First-principles data

SnPb3C2Ge2 (Pmm2); DFT (PBEsol) (remark: without LO-TO splitting); highest phonon wavenumber at q = 0 (without LO–TO splitting): 475 cm^-1
Cs2CaThS4 (P2/m); r2SCAN+rVV10; atomic volume: 30.6 Å³ per atom
Fe4HfSi3 (P4/mmm); optB88-vdW; frequency of the lowest Γ-point optical mode (negative values denote imaginary frequencies): 152.6 cm^-1
Li5Tl2 (R-3m); DFT (r2SCAN); temperature coefficient of resistivity at room temperature: 0.36 % per K; electrical resistivity at 77 K: 3.6 micro-ohm cm; ρ_wire (8 nm, 300 K, best of three axes): 33 micro-ohm cm; current-weighted electron mean free path at room temperature: 7.0 nm; transport relaxation time τtr (Drude model, 300 K): 7.4 fs; electronic thermal conductivity from the Wiedemann–Franz law at room temperature: 37 W/(m K)
K2Pb(SO4)2 (R-3m), electrons; HSE06+SOC; thermopower at room temperature for a doping level of 1e+18 cm⁻³: -708 μV K⁻¹; thermopower at room temperature for a doping level of 1e+19 cm⁻³: -510 μV K⁻¹; thermopower at room temperature for a doping level of 1e+20 cm⁻³: -316 μV K⁻¹; thermopower at room temperature for a doping level of 1e+21 cm⁻³: -142 μV K⁻¹
Y2IrAl (P21/m); DFT (r2SCAN) (remark: metallic, and in good metals electrons carry most of the heat); ratio of bulk modulus to shear modulus: 2.77; longitudinal acoustic velocity: 4.06 km/s; shear sound velocity: 2.00 km/s; average acoustic velocity: 2.25 km/s; Debye temperature (ΘD): 234 K; minimum lattice thermal conductivity κ_min: 0.55 W/(m K)
POF (P21), +1.2% [001] uniaxial strain; rVV10; calculated Eg: 3.93 eV
Hf3Ni4Sb2As2 (I-42m); DFT (r2SCAN); electron effective mass m*: 0.39 mₑ
WCrIr2 (I4/mmm); DFT (r2SCAN); unscreened Drude plasma frequency ħω_p: 5.28 eV; lowest bare plasma energy over all polarisations: 4.75 eV; absorptance averaged over the solar spectrum in the opaque limit: 38 %; VLT (10 nm film): 13 %; energy width ΔE of the hyperbolic window: 0.00 eV; ⟨ε2^inter⟩ (800–2500 nm): 39
Mo2Se3S (P3m1), Se interstitial; r2SCAN+rVV10 with HSE06 band edges; (+1/0) CTL above the VBM: 0.28 eV; (+1/0) CTL below the CBM: 0.94 eV
cubic Cu3B7O13Br boracite, temperature: 300 K; DFT (r2SCAN); 50% thermal conductivity accumulation frequency at 100 nm grain size: 126 cm^-1; 90% thermal conductivity accumulation frequency at 100 nm grain size: 702 cm^-1
P63/mmc Hf2S(0001) on Fm-3m Yb(111); r2SCAN+rVV10; ideal work of separation (W_sep): 3.18 J/m²; minimum atom–atom distance between film and substrate: 2.60 angstrom
CoPS (Pmn21); DFT (r2SCAN); electron effective mass m*: 0.75 mₑ
cubic PbF2(110) deposited on tetragonal CuInSe2(110); r2SCAN+rVV10; ideal work of separation (W_sep): 0.582 J/m²; minimum atom–atom distance between film and substrate: 2.12 angstrom; interface dipole (ID): -0.995 eV
Sc5O2 (C2/c); DFT (r2SCAN); max. atomic moment: 0.27 μ_B; magnetic polarization J: 0.00 T; magnitude of the spin polarization at the Fermi level: 0.00 %
LiCaAs (Pnma); hybrid DFT (HSE06); κL along the highest-κL direction (BTE, HSE06, 300 K): 6.24 W/(m K)